DFT results

| compound | symmetry | case | functional | E_ads of COOH (r2SCAN) [eV] |
|---|---|---|---|---|
| mitrofanovite Pt3Te4 | R-3m | (0001) face | r2SCAN meta-GGA | 0.21 |